With LAK, we obtain for rhombohedral BiAlO3 (R3c) a unit cell volume (hexagonal axes) of 341.1 Å³ and a number of atoms in the cell of 30. With OFR2, we obtain for B1 aluminum arsenide a unit cell volume (8 atoms) of 144.7 Å³ and a volume per atom of 18.09 Å³. Calculations on CaMgMnBi2 (P-3m1) with HSE06 hybrid DFT yield a unit cell volume of 295.4 Å³ and a number of atoms in the cell of 10. Calculations on K2PtH4 (P42/mnm) with HSE06 hybrid DFT yield a unit cell volume (14 atoms) of 259.2 Å³. Calculations on Co2CuPtTi2Si6 (Pm) with r2SCAN meta-GGA (remark: doubtful: the cell's symmetry or starting geometry may have kept it from a lower structure) yield a unit cell volume of 178.5 Å³, a number of formula units Z of 1 and a volume per atom of 14.87 Å³. Calculations on GdPdHg (P6̄2m, No. 189) with r2SCAN meta-GGA yield a unit cell volume (Z = 3) of 196.5 Å³. Calculations on SnGe3Se4 (Pm-3m) with MACE-MPA-0 (machine-learned potential) yield a unit cell volume of 191.2 Å³ and a number of atoms in the cell of 8. With r²SCAN+rVV10, we obtain for 1T-tungsten disulfide (P3̄m1, No. 164) a unit cell volume (3 atoms) of 54.17 Å³. Calculations on ordered PbS₀.₇₅Se₀.₂₅ (C2/m, No. 12) with DFT (PBE) yield a unit cell volume of 444.8 Å³ and a number of atoms in the cell of 16. With r²SCAN+rVV10, we obtain for BaPd2Ga (R-3m) a unit cell volume (hexagonal axes) of 278.0 Å³, a number of formula units Z of 3 and a volume per atom of 23.17 Å³. Calculations on Li₂Sr₂BN₃ (R3̄m, No. 166) with r²SCAN+rVV10 yield a unit cell volume (hexagonal axes, Z = 3) of 340.3 Å³. With r2SCAN meta-GGA, we obtain for CsScMo2O8 (P-3m1) a unit cell volume (12 atoms) of 238.4 Å³. Calculations on MgBr2 (P-3m1) with HSEsol yield a unit cell volume (3 atoms) of 83.34 Å³ and a volume per atom of 27.78 Å³. With r²SCAN+rVV10, we obtain for lithium metavanadate (LiVO₃) (C2/m, No. 12) a unit cell volume (20 atoms) of 227.4 Å³ and a volume per atom of 11.37 Å³. Calculations on Heusler LuPd₂In (Fm3̄m, No. 225) with r2SCAN meta-GGA yield a unit cell volume (16 atoms) of 295.8 Å³. Calculations on TiVHf₂S₈ (P3̄m1, No. 164) with rVV10 yield a unit cell volume (12 atoms) of 249.6 Å³. With r2SCAN meta-GGA, we obtain for La₂Mo₂C₃ (C2/m, No. 12) a unit cell volume (Z = 2) of 231.4 Å³. With r2SCAN meta-GGA, we obtain for Rb₂SrCd₂O₄ (C2/m, No. 12) a unit cell volume of 358.8 Å³ and a number of formula units Z of 2. With HSE06 hybrid DFT, we obtain for Sn₃Nb₄O₁₆ (C2, No. 5) a unit cell volume (46 atoms) of 559.8 Å³. Calculations on AgYTe2 (P-421m) with DFT (PBE) yield a unit cell volume of 239.7 Å³ and a number of formula units Z of 2. With SevenNet-0 (machine-learned potential), we obtain for NbZrZn₂ (Cmm2, No. 35) a unit cell volume of 141.2 Å³ and a number of atoms in the cell of 8. With rev-vdW-DF2, we obtain for GeI2 (P-3m1) a unit cell volume of 324.6 Å³ and a number of atoms in the cell of 9. Calculations on Fe3Pd (Cmmm) with DFT (PBE) yield a unit cell volume (Z = 2) of 103.4 Å³. With AM05, we obtain for SnGeAs₂ (I4̄2d, No. 122) a unit cell volume of 399.2 Å³ and a number of formula units Z of 4. Calculations on Ba₄SrAu₂O₈ (I4/mmm, No. 139) with r²SCAN+D4 yield a unit cell volume (30 atoms) of 506.9 Å³ and a volume per atom of 16.90 Å³. Calculations on CoNi₂Te₂ (Ibam, No. 72) with DFT (PBEsol) yield a unit cell volume of 313.8 Å³ and a number of atoms in the cell of 20. Calculations on K₅NaO₃ (C2/m, No. 12) with r2SCAN meta-GGA yield a unit cell volume (36 atoms) of 844.9 Å³. With MACE-MPA-0 (machine-learned potential), we obtain for FeCo₂Ni₄ (R3̄m, No. 166) a unit cell volume (hexagonal axes, 21 atoms) of 233.5 Å³. With r2SCAN meta-GGA, we obtain for In₂PAs (P4̄m2, No. 115) a unit cell volume of 108.3 Å³ and a number of formula units Z of 1. With r2SCAN meta-GGA, we obtain for Zr₄CN₃ (P3̄m1, No. 164) a unit cell volume (8 atoms) of 98.56 Å³ and a volume per atom of 12.32 Å³. With rev-vdW-DF2, we obtain for SnAsSe₃ (P6₃mc, No. 186) a unit cell volume (Z = 2) of 247.1 Å³. With r2SCAN meta-GGA, we obtain for Sb₂O₂(CO₃) (Fdd2, No. 43) a unit cell volume of 1027 Å³, a number of formula units Z of 8 and a volume per atom of 16.04 Å³.